Computed values

compound, space group, case, method, "near-Fermi-level density of states (DOS, window half-width ≈ 0.4 eV) [states/eV per atom]"
Sc2FeZnC, C2/m, -, SCAN, 0.340
orthorhombic Li5AgCu4, No. 65, -, r2SCAN+SOC, 0.301
WPt6Au, P4/mmm, "Pd substituting for Au, 1 in 4", r2SCAN+SOC, 0.725
hexagonal Hf3V2Ge3, No. 193, "Ta substituting for Hf, 1 in 12", BLYP, 0.649